Simulation summary

DFT (r2SCAN) gives orthorhombic PtCrO4 [Cmmm] a cell volume V of 122.2 Å³ and a number of atoms in the cell of 12.
PET-OMAD-S (machine-learned potential) gives orthorhombic Ag2CdSnS2Se2 [Fmm2] a cell volume V of 812.9 Å³ and a number of atoms in the cell of 32.
DFT (PBEsol) gives TaIrNi [Pnma] a cell volume V (12 atoms) of 170.0 Å³.
DFT (r2SCAN) gives Ba3Ga3Al2Si [P-6m2] a cell volume V of 260.6 Å³ and a number of formula units Z of 1.
r2SCAN+rVV10 gives monoclinic CePtAu [C2/m] a cell volume V of 259.0 Å³, a number of atoms in the cell of 12 and a volume per atom of 21.58 Å³.
DFT-LDA predicts that tetragonal Si13C [I-4m2] has a cell volume V of 503.3 Å³, a number of formula units Z of 2 and a volume per atom of 17.97 Å³.
HSEsol gives tetragonal PtZn15Sn16Sb32 [P-4] a cell volume V of 1969 Å³ and a number of atoms in the cell of 64.
Stillinger-Weber (force field) gives trigonal HgZn5SeTe5 [P3m1] a cell volume V of 337.8 Å³, a number of atoms in the cell of 12 and a volume per atom of 28.15 Å³.
DFT (PBE) gives CdCu5O6 [Cm] (remark: doubtful) a cell volume V (Z = 2) of 295.7 Å³.
DFT (PBEsol) gives tetragonal Pb4Ga4GeS12 [P-421c] a cell volume V (42 atoms) of 966.4 Å³ and a volume per atom of 23.01 Å³.
PET-OMat-S (machine-learned potential) gives orthorhombic TaSb2VO10 [Amm2] a cell volume V (Z = 2) of 459.6 Å³.
DFT-LDA gives tetragonal Hf4N5 [I4/m] a cell volume V (Z = 2) of 217.1 Å³.